Within PBE, Mn2TeO6 (P-31m, No. 162) is found to have a total spin moment of 0.00 μB per formula unit.

Within optB86b-vdW, In2SbTe4 (R-3m, No. 166) is found to have a total spin moment of 0.00 μB per formula unit.